Computed values

DFT (r2SCAN) predicts that Ni9AlGe2 (P4/mmm) has a ΔE_hull of 0.0 meV atom⁻¹, an E_coh of 4.74 eV atom⁻¹, an electronic density of states at the Fermi level N(E_F) of 0.58 per eV per atom, a band value of the electronic specific heat coefficient of 16.6 mJ/(mol K²) and a ρ_calc of 8.81 g cm⁻³. DFT (r2SCAN) gives Y2Ir2Al (Immm, no. 71) a ΔE_hull of 0.0 meV atom⁻¹, an E_coh of 6.21 eV atom⁻¹, an electronic density of states at the Fermi level N(E_F) of 0.46 per eV per atom, a band value of the electronic specific heat coefficient of 5.40 mJ/(mol K²), a ρ_calc of 9.70 g cm⁻³ and an E_form (SOC) of -0.986 eV atom⁻¹.